SnAu₁₄Sb [Amm2] by r²SCAN => unit-cell volume (Z = 2) 618.6 Å³
Sn₂Ga₃AgCa₃ [P6̄2m] by r²SCAN => unit-cell volume (Z = 1) 211.0 Å³
Eu₂Ca₃C₃P₂ [Pnma] by r²SCAN => unit-cell volume (Z = 4) 788.0 Å³, volume per atom 19.70 Å³
Bi₄CuMn₄ [P3̄m1] by r2SCAN+rVV10 => unit-cell volume 403.4 Å³, number of formula units Z 2
Mg₃O₅Se [P1̄] by r2SCAN+rVV10 => unit-cell volume (72 atoms) 799.2 Å³
WMnSiS₆ [P2₁/c] by r2SCAN+rVV10 => unit-cell volume 1523 Å³, number of atoms in the cell 72
Ni₁₀Pd₄CoFe [C2/m] by r²SCAN => unit-cell volume 383.3 Å³, number of atoms in the cell 32, volume per atom 11.98 Å³
MgZn4S3Te2 [Imm2] by HSE => unit-cell volume 479.8 Å³, number of formula units Z 2
AlCuNiNb [P6̄m2] by r2SCAN+SOC => unit-cell volume 110.3 Å³, number of atoms in the cell 8
PtCu3 [Pm-3m] by PET-OMATPES (a learned potential that was trained on r2SCAN), at its own relaxed structure and not DFT's => unit-cell volume (Z = 1) 49.92 Å³
Mn19Ge12 [C2] by r²SCAN => unit-cell volume (62 atoms) 952.3 Å³, volume per atom 15.36 Å³
SnSi₂O₆ [C2] by GGA-PBEsol => unit-cell volume (Z = 2) 254.7 Å³
GaN [P63/mmc] by GGA-PBE => unit-cell volume 39.97 Å³, number of atoms in the cell 4, volume per atom 9.993 Å³
IrMn₃Hf₂ [R3̄m] by r²SCAN => unit-cell volume (hexagonal axes, Z = 3) 286.7 Å³
Li2AlGaTeSe3 [P1] by r²SCAN => unit-cell volume 396.7 Å³, number of formula units Z 2
Cr₃RbO₆ [C2/m] by r²SCAN => unit-cell volume (Z = 4) 482.4 Å³
Ga₂Pd₃Ca [P6/mmm] by r²SCAN => unit-cell volume 106.7 Å³, number of formula units Z 1, volume per atom 17.78 Å³
CoRu₂Mo [Pmm2] by GGA-PBEsol => unit-cell volume (8 atoms) 103.7 Å³
AlPO₄ [P2₁] by MACE-MPA-0 (machine-learned potential) => unit-cell volume (12 atoms) 196.5 Å³
Sc4CSe3 [I4/mmm] by DFT-LDA => unit-cell volume 281.4 Å³, number of formula units Z 2, volume per atom 17.58 Å³
Ga₂Au₂LaMg₂ [R3̄m] by GGA-PBEsol => unit-cell volume (hexagonal axes, Z = 3) 438.1 Å³
Lu2Pt2BiSb [R3m] by GGA-PBEsol => unit-cell volume (hexagonal axes, 18 atoms) 413.1 Å³
CoLaSr [Cmcm] by r²SCAN => unit-cell volume 404.5 Å³, number of atoms in the cell 12
Zr4CN [I41md] by PET-OMat-S (machine-learned potential) => unit-cell volume 400.0 Å³, number of atoms in the cell 24
TiCu₄Te₄ [P4̄3m] by HSE => unit-cell volume 218.8 Å³, number of formula units Z 1
Ni₂Co₂SiGe [Pm] by r²SCAN (remark: doubtful) => unit-cell volume 132.9 Å³, number of formula units Z 2
Co₄NbTi₃Si₄ [Pm] by MACE-MPA-0 (machine-learned potential) => unit-cell volume (12 atoms) 174.4 Å³
AgLiCl₂ [P6₃mc] by r²SCAN => unit-cell volume 153.6 Å³, number of formula units Z 2
Al₂In₂Na₃K [P4̄m2] by GGA-PBEsol => unit-cell volume 192.1 Å³, number of formula units Z 1